InGa7Se7S [P3m1], at 1.5 GPa by r²SCAN+D3(BJ) → hole effective mass (harmonic mean over directions) 0.293 m_0
Zr2ON2 [I4/mmm], at 600 K by r²SCAN → cubic-to-harmonic force ratio in percent at classical thermal displacements 18, four-phonon percentage of the total scattering rate of heat-carrying phonons 21, 100 × κC/(κP + κC) 4
Rb5Co2O4 [P-1] by HSE06 → calculated electronic band gap 2.6 eV
K2Sn(AsO4)2 [P-3] by r²SCAN → calculated minimum direct band gap with spin-orbit coupling 3.93 eV
NaLiWS4 [Cmcm] by r²SCAN+SOC → valence-band spin splitting Δv 0.00 meV, α (VB spin splitting) 0.00 eV Å, conduction band spin-splitting energy 0.00 meV, conduction-band spin-splitting coefficient α 0.00 eV Å
LaCu2GaAl [P4/nmm] by r²SCAN → density of states at the Fermi level 0.65 per eV per atom
NaMnGe2O6 [C2/c] by r²SCAN+U → second-order elastic constant C11 209 GPa, second-order elastic constant C12 67.8 GPa, second-order elastic constant C13 45.1 GPa, second-order elastic constant C22 168 GPa, second-order elastic constant C23 50.7 GPa, second-order elastic constant C33 190 GPa
InGaTeO6 [P-31c], 600 K by r²SCAN → lattice contribution to the thermal conductivity 6.4 W/(m·K), lattice thermal conductivity κ_pure of isotopically pure material 6.5 W/(m·K), κ_lat (grain size 100 nm) 4.7 W/(m·K), lattice thermal diffusivity αL 1.9 mm²/s, constant-volume volumetric heat capacity ρc_v 3.31 MJ/(m³ K), heat-capacity-weighted mean anharmonic linewidth relative to frequency (%) 2.6